Task: estimate the vdW-DF-cx result for CsKTeSe (P3m1).
Answer: cell volume 171.4 Å³ and number of atoms in the cell 4

Task: estimate the PET-OMAD-S+D3(BJ) (machine-learned potential) result for InGaAlSb3 (Cm, #8).
Answer: unit cell volume (Z = 2) 354.6 Å³ and volume per atom 29.55 Å³

Task: estimate the r²SCAN+rVV10 result for Hf3SnC (Cmcm, #63).
Answer: unit cell volume (20 atoms) 360.0 Å³ and volume per atom 18.00 Å³

Task: estimate the r2SCAN result for CeSi3 (Pm-3m, #221).
Answer: conventional cell volume 71.96 Å³ and number of atoms in the cell 4

Task: estimate the r2SCAN result for La3Pd7Sb4 (C2/m, #12).
Answer: unit cell volume 601.2 Å³, number of formula units Z 2 and volume per atom 21.47 Å³

Task: estimate the r²SCAN+SOC result for MgCd2Hg2Te5 (I-4m2, #119).
Answer: unit cell volume 698.3 Å³ and number of formula units Z 2

Q: What does PBEsol give for Zr2Ti2C3N (R-3m)?
A: The unit-cell volume (hexagonal axes, Z = 3) is 267.8 Å³.

Q: What does r2SCAN give for BaRe2P2 (I4/mmm, #139)?
A: The unit-cell volume is 204.5 Å³ and the number of atoms in the cell is 10.

Task: estimate the r2SCAN result for Ba12PtAu6 (R-3, #148).
Answer: volume of the conventional unit cell (hexagonal axes, 57 atoms) 2479 Å³

Q: What does PBE give for SnGe4Si (P3m1, #156)?
A: The unit cell volume is 151.3 Å³ and the number of formula units Z is 1.

Q: What does r2SCAN give for Ti3Si2 (P4/mbm)?
A: The unit cell volume (10 atoms) is 151.4 Å³.

Q: What does HSE06+D3(BJ) give for TiTe3 (P21/m)?
A: The unit cell volume (Z = 2) is 197.5 Å³.

Task: estimate the SevenNet-l3i5 (machine-learned potential) result for Y3FeGa5 (P-62m, #189).
Answer: unit cell volume 176.6 Å³ and number of atoms in the cell 9

Task: estimate the SevenNet-l3i5 (machine-learned potential) result for ordered Sn0.5Ge0.5Se (R-3m, #166).
Answer: conventional cell volume (hexagonal axes) 305.2 Å³ and number of atoms in the cell 12

Q: What does PBEsol give for Lu4IrAuAg2 (R-3m, #166)?
A: The conventional cell volume (hexagonal axes) is 485.8 Å³ and the number of formula units Z is 3.

Task: estimate the rev-vdW-DF2 result for SiMoN2H4 (Amm2, #38).
Answer: volume of the unit cell (16 atoms) 173.5 Å³ and volume per atom 10.84 Å³

Q: What does r²SCAN+U give for Fe4F13 (C2/m, #12)?
A: The unit cell volume is 436.2 Å³, the number of formula units Z is 2 and the volume per atom is 12.83 Å³.

Q: What does MACE-MPA-0 (machine-learned potential) give for BaPd2Zn2 (Fmmm, #69)?
A: The unit cell volume (Z = 4) is 439.6 Å³.

Task: estimate the HSE06 result for Be2Cd3S3Te2 (R3m, #160).
Answer: cell volume (hexagonal axes) 729.3 Å³, number of atoms in the cell 30 and volume per atom 24.31 Å³

Task: estimate the HSE06 result for BaCu2O2 (I41/amd, #141).
Answer: unit-cell volume 333.4 Å³, number of atoms in the cell 20 and volume per atom 16.67 Å³

Q: What does PET-MAD-S 1.6+D3(BJ) (machine-learned potential) give for monoclinic Ga2Se3?
A: The volume of the unit cell is 491.4 Å³, the number of formula units Z is 4 and the volume per atom is 24.57 Å³.

Task: estimate the PET-MAD-S 1.6 (machine-learned potential) result for Ag4SiGeSe2Te4 (Cm).
Answer: cell volume V 693.6 Å³, number of formula units Z 2 and volume per atom 28.90 Å³

Task: estimate the MACE-MPA-0 (machine-learned potential) result for WSiGe (P3212, #153).
Answer: volume of the conventional unit cell 127.7 Å³ and number of atoms in the cell 9

Q: What does HSE06 give for Os2Ge3 (P-4c2, #116)?
A: The cell volume V is 306.4 Å³ and the number of formula units Z is 4.